First-principles data

We ran r2SCAN with HSE06 band edges on an interstitial molybdenum atom in wurtzite aluminum nitride (P6₃mc, no. 186) (remark: further charges may be stable) and found that its emission width at 300 K (electron capture at charge +2) is 0.57 eV.

We ran r2SCAN with HSE06 band edges on fluorine on the oxygen site in Ca₃Al₂Si₃O₁₂ (Ia3̄d, no. 230) and found that its emission width at 300 K (hole capture at charge -1) is 0.95 eV.